Computed values

Zn4Te3Se in P-43m, #215, Se 3d5/2 level; HSE06; binding energy relative to the valence band maximum 53.04 eV
SrIrSn2 in Cmcm; r2SCAN; ε″ (interband, 0.5 eV) 36; ε″ (interband, 0.75 eV) 20; ε″ (interband, 1 eV) 24; ε″ (interband, 1.25 eV) 20; ε″ (interband, 1.5 eV) 14; ε″ (interband, 2 eV) 13
LiCoN in Pnma, #62; r2SCAN; electron effective mass along the b axis 0.62 m_0; electron effective mass along the a axis 2.0 m_0; electron effective mass along the c axis 2.1 m_0
Zr on CdS(10-10); r2SCAN; interfacial energy σ -1.79 J/m²
TiTaN2 in P4/mmm, #123; r2SCAN; calculated band gap Eg 0.00 eV
Rb2PoI6 in I4/m, #87; HSE06; calculated band gap Eg 2.44 eV
Sc2In4O9 in P-3c1, #165, conduction electrons; r2SCAN with spin–orbit coupling; Seebeck coefficient (1e+18 cm⁻³ doping, 900 K) -495 uV/K; Seebeck coefficient (1e+19 cm⁻³ doping, 900 K) -300 uV/K; Seebeck coefficient (1e+20 cm⁻³ doping, 900 K) -127 uV/K
Pca21 ZrO2(210) on Pmc21 ScAlN2(100) [wurtzite (11-20)], fit 3; r2SCAN+rVV10 with HSE06 band edges; hole barrier from ZrO2 into ScAlN2 -1.41 eV; electron barrier from ScAlN2 into ZrO2 -0.118 eV
AgAl5Te8 in P-42m, #111, at a temperature of 600 K; r2SCAN+rVV10; cubic anharmonic force as a percentage of the harmonic force at classical thermal displacements 27; percentage contribution of four-phonon processes to the scattering of heat-carrying phonons 24; percentage contribution of tunneling to thermal conductivity 11
TiCu2Al on c-BN(110); r2SCAN with HSE06 band edges (remark: this method failed its lab check); n-type Schottky barrier height 2.77 eV; p-type Schottky barrier height 3.01 eV
LaScO2S in P4mm, #99; HSE06; calculated band gap Eg 4.36 eV
CaCo3P2 in C2/m, #12; r2SCAN; ΔEf -0.65 eV atom⁻¹